DFT results

Formula & Space group & Theory & Remark & Result \\
\hline
Rb3ScBr6 & R-3, #148 & GGA-PBEsol & - & Hill shear modulus 3.84 GPa; Young's modulus E in the Hill approximation 10.46 GPa; elastic constant C11 23.51 GPa; elastic constant C12 12.77 GPa; elastic constant C13 7.98 GPa \\
In2AsP(001) with an YIn3 overlayer & - & r2SCAN with HSE06 band edges & this method failed its lab check & Ec − EF at the interface -0.39 eV; EF − Ev at the interface 1.14 eV \\